First-principles data

According to DFT (r2SCAN), Nb2Al [P42/mnm] (at 300 K) has a third-order force as a percentage of the second-order force for classical thermal displacements of 12, a four-phonon scattering as a percentage of all scattering of heat-carrying phonons of 2 and a tunnelling contribution as a percentage of thermal conductivity of 2.
According to r²SCAN+rVV10, monolayer InSe on NbC(100) has an unrelaxed separation energy per unit area of 0.512 J/m2, an interlayer distance of 3.09 Å, a work function Φ of the contact of 3.66 eV and a vacuum-level shift ΔE$_{vac}$ upon sheet adsorption of 0.466 eV.
At the DFT (r2SCAN) level, Fe$_2$NiP$_2$Ru [Pmc2$_1$, No. 26] shows a site-projected magnetic moment of Ni of 0.13 Bohr magnetons and a site-projected magnetic moment of Ru of 0.09 Bohr magnetons.
At the hybrid DFT (HSE06) level, BaCa$_2$F$_8$V [P2/m, No. 10] shows a max. abs. magnetic moment per V atom (within atomic spheres) of 2.34 Bohr magnetons.
According to DFT (r2SCAN), Ge$_6$NbTi$_2$ [C222, No. 21] has a reflectance at 450 nm of 56 %, a reflectance at 550 nm of 56 %, a reflectance at 633 nm of 55 % and a reflectance at 650 nm of 55 %.
According to DFT (r2SCAN), BaNiRhSn2 [I-4m2] has a mean net atomic charge of Ba from Bader analysis of 1.30 e, a mean net atomic charge of Ni from Bader analysis of -0.36 e, a mean net atomic charge of Rh from Bader analysis of -0.84 e and a mean net atomic charge of Sn from Bader analysis of -0.05 e.
At the r²SCAN+rVV10 level, KNpPuCl6 [P-31c] shows a conduction-band density-of-states effective mass of 11 m0, an effective density of states for electrons at T = 300 K of 9.2e+20 cm^-3, a CB1–CB2 separation within the CBM spin channel of 0.00 eV, a separation between the spin-up and spin-down conduction band minima of 0.88 eV, a valence-band hole effective mass of 47 m0 and a hole density-of-states effective mass of 11 m0.
At the DFT (r2SCAN) level, BeCN$_2$ [P$\bar{3}$c1, No. 165] shows an incompressibility of 126 GPa.
According to r²SCAN+rVV10, Ag$_2$BiInS$_4$ [Pmn2$_1$, No. 31] (for T = 300 K) has a third-order force as a percentage of the second-order force for classical thermal displacements of 25, a four-phonon scattering as a percentage of all scattering of heat-carrying phonons of 24 and a tunnelling contribution as a percentage of thermal conductivity of 34.
According to DFT (r2SCAN), Fe$_6$SiV [P4/mmm, No. 123] has a site-projected magnetic moment of V of -1.53 Bohr magnetons and a site-projected magnetic moment of Si of -0.10 Bohr magnetons.
According to DFT (r2SCAN), RhRuSn$_4$ [I4/mcm, No. 140] has a nearest-neighbour bond length d(Ru–Sn) of 2.77 Å and a nearest-neighbour bond length d(Rh–Sn) of 2.83 Å.
At the DFT (r2SCAN) level, Co$_2$Ni [Pnma, No. 62] shows an average Bader volume per Co atom of 10.6 Å³ and an average Bader volume per Ni atom of 10.9 Å³.